Calculated properties

At the r2SCAN level, cubic AcO₁₂Pa₃Rb₄ in Im-3m shows an unscreened free-electron (Drude) plasma energy of 2.38 eV, an energy of the lowest plasmon mode of 1.26 eV, a width of the transparency window above the plasmon of 0.47 eV, a total solar absorptance of an opaque surface of 76 %, a luminous transmittance T_lum for a 10 nm thin film of 96 % and a mean ε2 over 800–2500 nm (interband only, no Drude term) of 0.96.
According to r2SCAN+U+rVV10, Na6Mn3Cl14 in P3 has a hull distance of 43 meV/atom and a mass density of 2.33 g cm⁻³.
At the WC level, S at the Br position (3-fold site) in monoclinic ordered Cs₀.₆Li₀.₄Br in Cm (1 of 15 replaced) shows a cell spin magnetic moment of 1 Bohr magnetons and a largest single-site spin moment (m_max) of 0.737 Bohr magnetons.
According to r2SCAN, tetragonal O₈Pb₂Si₂Ti in P4bm has a theoretical minimum direct band gap of 3.67 eV.
At the r2SCAN level, orthorhombic Al₂BaSi₂ in Cmcm shows a relative increase in electrical resistivity with temperature at 300 K of 0.36 % per K, a ρ(77 K) of 11 micro-ohm cm, a resistivity of a 8 nm nanowire along the most favorable of the three axes at 300 K of 110 micro-ohm cm, an electronic mean free path λ at T = 300 K weighted by contribution to the current of 13 nm, a Drude momentum relaxation time at 300 K of 16 fs and an electronic part of the thermal conductivity at 300 K derived from the electrical resistivity via the W–F law of 12 W/(m·K).
At the HSE06 + spin-orbit coupling level, electrons in the conduction band of triclinic FKO₄SSn in P-1 shows a Seebeck coefficient at 600 K and a carrier concentration of 1e+18 cm⁻³ of -723 uV/K, a Seebeck coefficient at 600 K and a carrier concentration of 1e+19 cm⁻³ of -525 uV/K, a Seebeck coefficient at 600 K and a carrier concentration of 1e+20 cm⁻³ of -330 uV/K and a Seebeck coefficient at 600 K and a carrier concentration of 1e+21 cm⁻³ of -145 uV/K.
At the spin-polarised G0W0 from HSE06 (with r2SCAN+U's spin-orbit coupling added) level, orthorhombic Cl₂CrSe₂V in Pmm2 (start: HSE06) shows a G0W0(HSE06) quasiparticle gap including SOC of 1.18 eV, a conduction band edge spin splitting (HSE06+G0W0 with SOC) of 0.94 eV and an offset of the lowest unoccupied d level above the conduction band edge from HSE06-based G₀W₀ including spin-orbit coupling of 0.00 eV.
According to r2SCAN, orthorhombic As₂GeZr₃ in Immm has a perceptual lightness L* of 72, a colour parameter a* of -2, a CIELAB b* of -3 and a CIELAB chroma C* of 4.